With DFT-r2SCAN, we obtain for monoclinic Dy1 P5 in P21/m a unit cell volume of 244.0 Å³ and a number of atoms in the cell of 12.
Calculations on tetragonal Ba(OH)Br·2H2O in P4/nmm with r2SCAN+rVV10 yield a unit cell volume (Z = 2) of 239.4 Å³.
With PET-OMat-S (machine-learned potential), we obtain for hexagonal P1 Pt1 Y1 in P-6m2 a volume of the unit cell (3 atoms) of 57.52 Å³.
With DFT-r2SCAN, we obtain for ZrCoSi in Pnma a unit-cell volume of 177.2 Å³ and a number of atoms in the cell of 12.